{"compound": "In replacing Si at the interface between Si(111) and SiO2, graded interface structure", "system": "1.95×10¹⁴ per cm²", "method": "HSE06", "remark": "an idealized interface; this method failed its lab check", "segregation energy (from the interior of Si) [eV]": -0.08, "potential step from the dopant (rise of SiO2's bands against Si's) [eV]": -0.08}
{"compound": "N in place of Si at the interface of TiSi(111) on Si(001)", "system": "1.12×10¹⁴ per cm²", "method": "r2SCAN", "remark": "another sort of site lies lower; the reference site may not be converged; an idealized interface; this method failed its lab check", "segregation energy (from the interior of Si) [eV]": -2.32, "segregation energy (from the interior of TiSi) [eV]": -1.42, "partition energy (inside TiSi less inside Si) [eV]": -0.91}
{"compound": "Se_As or Se_P at the In0.5Ga0.5P/GaAs(001) interface", "system": "1.56×10¹⁴ per cm²", "method": "HSE06", "segregation energy (from the interior of GaAs) [eV]": -0.11, "segregation energy (from the interior of In0.5Ga0.5P) [eV]": 0.01, "partition energy (inside In0.5Ga0.5P less inside GaAs) [eV]": -0.12}
{"compound": "C substituting for Ge at the TiGe2(010)/Ge(001) interface", "system": "1.24×10¹⁴ per cm²", "method": "r2SCAN", "remark": "another sort of site lies lower; the contact is strongly strained; an idealized interface; this method failed its lab check", "segregation energy (from the interior of Ge) [eV]": -1.73, "segregation energy (from the interior of TiGe2) [eV]": -2.60, "partition energy (inside TiGe2 less inside Ge) [eV]": 0.87}
{"compound": "Al in place of Si at the interface of β-Si3N4 on Si(111)", "system": "1.95×10¹⁴ per cm²", "method": "HSE06", "remark": "an idealized interface; this method failed its lab check", "segregation energy (from the interior of Si) [eV]": -1.10}